Simulation summary

With PBE, we obtain for La2CuIn intermetallic in P4/mmm a cell volume of 110.8 Å³, a number of atoms in the cell of 4 and a volume per atom of 27.71 Å³.
With HSE06, we obtain for the barium lanthanum indium sulfide BaLa2In2S7 in Pbam a cell volume of 592.3 Å³, a number of formula units Z of 2 and a volume per atom of 24.68 Å³.
With SevenNet-0 (machine-learned potential), we obtain for Sc2CS in R3m a cell volume (hexagonal axes, 12 atoms) of 182.6 Å³ and a volume per atom of 15.22 Å³.
Calculations on fcc copper with EAM (force field) yield a cell volume (4 atoms) of 47.19 Å³.
With r2SCAN, we obtain for strontium tantalum oxynitride in Cc a cell volume of 524.8 Å³ and a number of atoms in the cell of 40.
Calculations on Cr2V12SiGe in Fm-3 with PET-OMat-S (machine-learned potential) yield a cell volume of 840.0 Å³, a number of formula units Z of 4 and a volume per atom of 13.13 Å³.
Calculations on scandium oxyiodide in C2/m with PET-MAD-S 1.6+D3(BJ) (machine-learned potential) yield a cell volume (24 atoms) of 530.3 Å³.
With PET-OMat-S (machine-learned potential), we obtain for the iron germanide Fe3Ge in Pm-3m a cell volume (4 atoms) of 47.97 Å³ and a volume per atom of 11.99 Å³.
With SOGGA, we obtain for the strontium scandium oxide Sr3Sc2O7 in I4/mmm a cell volume of 341.2 Å³, a number of formula units Z of 2 and a volume per atom of 14.21 Å³.
With HSE06, we obtain for Ga2PSb in Cm a cell volume (16 atoms) of 389.1 Å³.
Calculations on tantalum nitride in P63mc with optB86b-vdW yield a cell volume (Z = 2) of 51.97 Å³ and a volume per atom of 12.99 Å³.
With r2SCAN, we obtain for Ti4GeSi7 in P4mm a cell volume of 171.8 Å³, a number of formula units Z of 1 and a volume per atom of 14.32 Å³.
With PBEsol, we obtain for In2B2AlP5 in Cm a cell volume (20 atoms) of 357.5 Å³.
Calculations on gallium niobate in I-4 with PBEsol yield a cell volume of 299.4 Å³, a number of formula units Z of 2 and a volume per atom of 24.95 Å³.
Calculations on yttrium hexaboride in Pm-3m with PBEsol yield a cell volume (Z = 1) of 67.77 Å³.
With PET-OMat-S (machine-learned potential), we obtain for ordered Ge0.7Si0.3 in Imm2 a cell volume of 453.7 Å³, a number of atoms in the cell of 20 and a volume per atom of 22.68 Å³.
Calculations on the cesium potassium selenide Cs3KSe2 in P-4m2 with r2SCAN-L yield a cell volume of 280.9 Å³, a number of formula units Z of 1 and a volume per atom of 46.82 Å³.
Calculations on the magnesium mercury sulfide MgHgS2 in R-3m with HSE06 yield a cell volume (hexagonal axes) of 292.6 Å³ and a number of formula units Z of 3.
With AM05, we obtain for CuAu-ordered Ga2SbAs in P-4m2 a cell volume of 102.9 Å³, a number of formula units Z of 1 and a volume per atom of 25.73 Å³.
With r2SCAN+rVV10, we obtain for IrPS in Pca21 a cell volume of 181.0 Å³ and a number of formula units Z of 4.
With r2SCAN, we obtain for the potassium gold germanide KAu3Ge2 in Cmcm a cell volume (24 atoms) of 541.2 Å³.
With r2SCAN, we obtain for Tc2C in P-31m a cell volume (Z = 3) of 105.0 Å³.
Calculations on dichromium boride in I4/mcm with r2SCAN-L yield a cell volume of 110.8 Å³, a number of formula units Z of 4 and a volume per atom of 9.234 Å³.
Calculations on Hg4SSeTe2 in Cm with PBEsol yield a cell volume of 493.4 Å³ and a number of formula units Z of 2.
With r2SCAN, we obtain for ScMg3Pt4 intermetallic in Pmma a cell volume of 257.3 Å³ and a number of atoms in the cell of 16.
Calculations on Fe5CoGa2 in P-4m2 with r2SCAN yield a cell volume of 95.68 Å³ and a number of formula units Z of 1.
With PBE0, we obtain for BeLi2OF2 in R3m a cell volume (hexagonal axes) of 136.1 Å³, a number of atoms in the cell of 18 and a volume per atom of 7.560 Å³.
Calculations on the potassium tin oxide K2SnO2 in Immm with AM05 yield a cell volume of 207.1 Å³, a number of formula units Z of 2 and a volume per atom of 20.71 Å³.
Calculations on the manganese cobalt germanide MnCo3Ge2 in P-3m1 with r2SCAN yield a cell volume (Z = 1) of 70.26 Å³.
Calculations on Ga4BP4Sb in R3m with r2SCAN yield a cell volume (hexagonal axes, Z = 3) of 602.7 Å³.
Calculations on the calcium lanthanum phosphide Ca2LaP2 in I4mm with r2SCAN yield a cell volume (10 atoms) of 309.1 Å³.
With r2SCAN+rVV10, we obtain for InAlN2 in P1 a cell volume of 609.1 Å³, a number of formula units Z of 12 and a volume per atom of 12.69 Å³.